r²SCAN gives Nb2Ni2In (P42/mnm) a volume of the unit cell (20 atoms) of 305.6 Å³. r²SCAN predicts that orthorhombic magnesium tin phosphide MgSnP2 (Pmc21) has a cell volume V of 200.0 Å³ and a number of formula units Z of 2. r²SCAN predicts that orthorhombic Cd4Se3S (Pmn21) has a unit cell volume of 447.2 Å³, a number of formula units Z of 2 and a volume per atom of 27.95 Å³. r²SCAN predicts that tetragonal ordered Mg0.5Hg0.5C2N2S2 (I-4) (remark: doubtful: two programs disagree under PBEsol) has a cell volume of 570.3 Å³ and a number of atoms in the cell of 28. r²SCAN predicts that orthorhombic Ni3Co3GeSi5 (Pmm2) has a unit-cell volume (12 atoms) of 136.7 Å³. HSE06 predicts that AlAsO4 (C2221) has a volume of the conventional unit cell (Z = 4) of 389.0 Å³ and a volume per atom of 16.21 Å³. PBE gives β-cristobalite SiO2 (I-42d) a unit cell volume (12 atoms) of 187.7 Å³. r²SCAN predicts that hexagonal intermetallic HgScAu (P-62m) has a cell volume V (9 atoms) of 180.7 Å³. MACE-MPA-0 (machine-learned potential) gives Ti2V2Si2C (Cm) a unit cell volume (Z = 2) of 183.1 Å³ and a volume per atom of 13.08 Å³. PBEsol gives rhombohedral intermetallic Ta2Mn3Ni (R-3m) a conventional cell volume (hexagonal axes, Z = 3) of 226.6 Å³. vdW-DF-cx predicts that BiAs (R3m) has a unit-cell volume (hexagonal axes) of 164.2 Å³ and a number of formula units Z of 3. r²SCAN predicts that orthorhombic scandium titanium iron phosphide Sc2Ti2Fe2P3 (Amm2) has a volume of the conventional unit cell (18 atoms) of 260.1 Å³ and a volume per atom of 14.45 Å³. HSE06 gives triclinic Y4N2STeSe (P1) a cell volume (9 atoms) of 207.1 Å³. PBEsol gives orthorhombic zirconium lead oxide ZrPb2O (Cmmm) a cell volume of 386.3 Å³ and a number of atoms in the cell of 16. PBE+D3(BJ) gives trigonal WSTe (P-3m1) a volume of the conventional unit cell (Z = 2) of 124.0 Å³. HSE06 predicts that trigonal calcium bismuth oxide CaBi2O6 (P-31m) has a unit cell volume (9 atoms) of 132.8 Å³. PBEsol predicts that La5Ir2 (C2/c) has a unit cell volume of 809.2 Å³ and a number of formula units Z of 4. r2SCAN+U predicts that columbite Nb2MnO6 has a cell volume V of 424.8 Å³, a number of formula units Z of 4 and a volume per atom of 11.80 Å³. optB88-vdW predicts that tetragonal aluminum oxide AlO (I4/mmm) has a unit cell volume (8 atoms) of 106.7 Å³. PBEsol gives Hf2Ta2Al3 (P6/mmm) a cell volume V (Z = 1) of 121.5 Å³. PBEsol gives fluorite-type CuAl2 a unit cell volume of 187.4 Å³ and a number of atoms in the cell of 12. r²SCAN predicts that rhombohedral CaAl3B4O12 (R32) has a volume of the unit cell (hexagonal axes, Z = 3) of 546.0 Å³ and a volume per atom of 9.100 Å³. PBEsol predicts that tetragonal VBO4 (I-4) has a volume of the conventional unit cell of 179.9 Å³ and a number of formula units Z of 2. r²SCAN predicts that TaAuPtPd (I-4m2) has a cell volume of 127.1 Å³, a number of atoms in the cell of 8 and a volume per atom of 15.89 Å³.